First-principles data

- hexagonal Zr2V3Ru (#194): GGA-PBE unit-cell volume 199.6 Å³, number of formula units Z 2
- tetragonal NiAg4 (#87): mBEEF unit cell volume (Z = 2) 159.2 Å³
- tetragonal Rb2OsCl4Br2 (#139): SevenNet-l3i5 (machine-learned potential) unit cell volume 569.8 Å³, number of atoms in the cell 18
- tetragonal LiRu2Al3 (#123): r²SCAN+rVV10 cell volume (6 atoms) 82.14 Å³
- rhombohedral Mg2SSe (#160): MACE-MPA-0 (machine-learned potential) unit cell volume (hexagonal axes) 302.9 Å³, number of atoms in the cell 12, volume per atom 25.24 Å³
- Cu2TiSe2Te (Imm2): SevenNet-0 (machine-learned potential) cell volume V 288.4 Å³, number of atoms in the cell 12
- triclinic CoGa7Si8O28 (#1): r²SCAN unit cell volume (44 atoms) 482.7 Å³
- SrCaMgAsBi (Cmc21): vdW-DF3-opt2 unit cell volume (20 atoms) 596.2 Å³, volume per atom 29.81 Å³
- tetragonal Ti4TaN5 (#87): r²SCAN unit cell volume 194.6 Å³, number of formula units Z 2
- monoclinic Mn8Si (#11): r²SCAN unit cell volume (72 atoms) 963.4 Å³
- tetragonal Ni8Pd (#139): r²SCAN cell volume (Z = 2) 198.9 Å³, volume per atom 11.05 Å³
- trigonal Pd3AgCu2 (#164): PET-OMAD-S (machine-learned potential) unit cell volume 83.50 Å³, number of atoms in the cell 6, volume per atom 13.92 Å³
- tetragonal LaScIn6 (#123): SevenNet-l3i5 (machine-learned potential) unit-cell volume 202.4 Å³, number of formula units Z 1
- trigonal V3Si2O5(OH)4 (#157): r²SCAN+U cell volume V 185.2 Å³, number of formula units Z 1
- tetragonal PbSnSe2 (#129): HSE unit cell volume (Z = 2) 227.4 Å³, volume per atom 28.43 Å³
- orthorhombic Os6Ir (#62): r²SCAN unit cell volume (28 atoms) 392.8 Å³, volume per atom 14.03 Å³
- monoclinic TaVO5 (#6): PET-MAD-S 1.6 (machine-learned potential) unit cell volume (Z = 1) 87.04 Å³
- L21 Fe2CoGa (Fm-3m): GGA-PBE unit cell volume 191.6 Å³, number of atoms in the cell 16, volume per atom 11.97 Å³
- AgBGeSe4 (I-4): MACE-MPA-0+D3(BJ) (machine-learned potential) volume of the unit cell 317.7 Å³, number of formula units Z 2
- cubic Zn3CdSe4 (#215): GGA-PBE cell volume 200.5 Å³, number of formula units Z 1
- trigonal K10Au2As3P (#156): GGA-PBEsol unit cell volume 528.3 Å³, number of formula units Z 1
- monoclinic Fe2AlSb (#4): r²SCAN+rVV10 cell volume 117.4 Å³, number of atoms in the cell 8, volume per atom 14.68 Å³
- cubic Ni7Ge (#225): r²SCAN+rVV10 unit-cell volume (32 atoms) 342.3 Å³
- Heusler Cu2ZrAl: r²SCAN cell volume (16 atoms) 239.0 Å³